First-principles data

PET-OMat-S (machine-learned potential) gives wurtzite BeS (at 1.5 GPa) an average volume per atom of 14.3 A^3/atom.

DFT (r2SCAN) predicts that Co2MoAl (Fm-3m) has a theoretical density of 7.96 g/cm³, a cohesion energy of 4.88 eV/atom and a DOS(EF) of 0.63 per eV per atom.

hybrid DFT (HSE06) predicts that Pd6CuAuIn2 (P-1, No. 2) (-1.6% biaxial strain in the (001) plane) has a density of states within about 0.4 eV of the Fermi energy of 0.266 states/eV per atom, a strain energy per atom of 7.416 meV atom⁻¹ and a ⟨σ∥⟩ (tension positive) of -4.875 GPa.

DFT (r2SCAN) gives RbAg5F8 (C2/m, No. 12) an Ag 4d PDOS at EF (states/eV/Ag atom) of 0.66 and a F 2p PDOS at EF (states/eV/F atom) of 0.22.

hybrid DFT (HSE06) predicts that SrLa2O4 (Pnma, No. 62) has a computed minimum vertical gap between the valence and conduction bands of 4.74 eV.

DFT (r2SCAN) predicts that BaCu3Ge2 (C2/m, No. 12) has an average volume per atom of 19.0 A^3/atom.

r2SCAN + SOC gives NiP (Pbca, No. 61) (remark: The undoped crystal's own electrons and holes change the coefficient by 10 μV/K or more up to 10²¹ per cm³ at 300 K, up to 10²¹ at 600 K and up to 10²¹ at 900 K, and the second set's often at heavier doping and lower temperature too. Those values, of which some even have their sign reversed, hang on the overlap, and on giving electrons and holes the same relaxation time. r2SCAN can close a real gap. HSE06 gives these bands no gap) an intrinsic c-axis conductivity per unit relaxation time (σc/τ) at T = 300 K of 110 ×10¹⁸ per Ω m s, an intrinsic c-axis conductivity per unit relaxation time (σc/τ) at T = 600 K of 110 ×10¹⁸ per Ω m s and an intrinsic c-axis conductivity per unit relaxation time (σc/τ) at T = 900 K of 110 ×10¹⁸ per Ω m s.

DFT (r2SCAN) gives CaRuO3 (Pnma) (wavelength: 633, thickness: 10) a lowest plasma energy ħω_p over all polarisations of 2.42 eV, a second-largest principal plasma energy ħω_p as a fraction of the largest of 0.92, a spectral width of the transparent region above the lowest plasmon frequency of 0.54 eV, a reflectance at 633 nm of 18 %, a localized surface plasmon resonance quality factor −ε1/ε2 at 633 nm of 0.00 and a L* value of 55.